DFT results

r²SCAN gives Zr3AlN2 [P63/mmc, no. 194] a reflectance at a wavelength of 450 nm of 53 %, a reflectance at a wavelength of 550 nm of 63 %, a reflectance at a wavelength of 633 nm of 64 % and a reflectance at a wavelength of 650 nm of 64 %. r²SCAN gives InAl3B4O12 [R32, no. 155] a ΔH_f of -2.8 eV/atom. r²SCAN gives Na3AuO2 [P42/mnm] a pressure derivative of the band gap of 5.0 meV/GPa, a calculated band gap volume deformation potential of -0.22 eV, a calculated logarithmic volume derivative of the minimum direct bandgap of -0.22 eV and a bulk modulus of 44.3 GPa. r²SCAN+rVV10 shifted to the HSE06 gap predicts that C7H14N4OS [P-1] has a principal refractive index at 589 nm (36° from b) of 1.57, a principal index of refraction at λ = 589 nm with vibration direction 32° from c of 1.76 and a refractive index at 589 nm for light polarized at 56° to a of 2.30. WC gives IrAsTe [Pca21, no. 29] (uniaxially strained by -2.25% along [010]) (remark: doubtful) an orientationally averaged effective hole mass (harmonic average) of 0.323 mₑ. r²SCAN predicts that Li4FeH6 [R-3c] has an E_hull of 0.0 meV atom⁻¹, an E_coh of 2.67 eV/atom and a volumetric mass density of 1.77 g/cm³. r²SCAN+rVV10 gives zinc-blende manganese monotelluride a magnitude of the Mn spin magnetic moment with spin-orbit coupling of 4.33 Bohr magnetons. r²SCAN gives Pd5BaP3 [Cmcm, no. 63] a lightness (L*) of 77, an a* of -1, a CIELAB b* of 8 and a C*_ab of 8. r²SCAN gives KLiZrO3 [Cmcm] an average Bader charge of K of 0.85 e, an average Bader charge of Li of 0.86 e, an average Bader charge of Zr of 2.60 e and an average Bader charge of O of -1.44 e. r²SCAN predicts that Y8C3NSe3 [R-3m] has an absorption cross section per unit volume of a small sphere in water from 400 to 700 nm of 14 μm²/μm³ and an absorption cross section per unit volume of a small sphere in water from 700 to 1350 nm of 7.1 μm²/μm³. r²SCAN+U gives NaPbFeO4 [Pmc21] a Pb 6s orbital occupancy per atom of 0.9, a normalized first moment of the occupied Pb 6s projected density of states about the VBM of -7.38 eV, a Pb 6p orbital occupancy per atom of 0.9, a normalized first moment of the occupied Pb 6p projected density of states about the VBM of -3.75 eV, a Fe 3d orbital occupancy per atom of 5.6 and a normalized first moment of the occupied Fe 3d projected density of states about the VBM of -5.73 eV. r²SCAN predicts that ZrTlRb2OF5 [I4mm, no. 107] has an average Bader charge of Rb of 0.91 e, an average Bader charge of Tl of 0.85 e, an average Bader charge of Zr of 2.73 e, an average Bader charge of O of -1.30 e and an average Bader charge of F of -0.82 e.